Simulation summary

Ge2LuMn2 (I4/mmm) was studied in r²SCAN, where its energy above the convex hull equals 0.0 meV per atom, its atomization energy per atom equals 4.21 eV atom⁻¹, its total DOS at the Fermi energy equals 0.62 per eV per atom, its unenhanced Sommerfeld coefficient γ equals 7.35 mJ/(mol K²) and its ρ_calc equals 8.28 g/cm^3.
BiMg6Rh5 (Immm) was studied in r²SCAN, where its energy above the convex hull equals 42 meV per atom, its atomization energy per atom equals 3.73 eV atom⁻¹, its total DOS at the Fermi energy equals 0.30 per eV per atom, its unenhanced Sommerfeld coefficient γ equals 8.5 mJ/(mol K²), its ρ_calc equals 7.51 g/cm^3 and its heat of formation with spin-orbit effects included equals -0.405 eV atom⁻¹.